rev-vdW-DF2 run on Hf3TiS4Se4 (P-3m1) finished: volume of the conventional unit cell = 271.3 Å³, number of formula units Z = 1, volume per atom = 22.61 Å³
r2SCAN run on orthorhombic CeNiZn2 (Cmcm) finished: volume of the conventional unit cell = 277.6 Å³, number of formula units Z = 4
r2SCAN run on rhombohedral BeCd2ZnSe4 (R3m) finished: cell volume (hexagonal axes, Z = 3) = 582.2 Å³
r2SCAN run on cubic ScCrZn4 (F-43m) finished: conventional cell volume = 366.2 Å³, number of formula units Z = 4
r2SCAN run on tetragonal Sr2Hf2Ta3Fe4Sb5S2 (I-4m2) finished: volume of the conventional unit cell (36 atoms) = 735.1 Å³
HSE06 run on orthorhombic MgAgTe2 (Amm2) (remark: doubtful: it relaxed to a cell whose proportions differ from the given one's by over 8%) finished: volume of the unit cell = 219.6 Å³, number of formula units Z = 2
r2SCAN run on cubic Au2GaAl3 (Pn-3m) finished: cell volume V = 218.4 Å³, number of formula units Z = 2, volume per atom = 18.20 Å³
SevenNet-l3i5+D3(BJ) (machine-learned potential) run on NiHgF6 (R-3) finished: cell volume (hexagonal axes, 24 atoms) = 312.6 Å³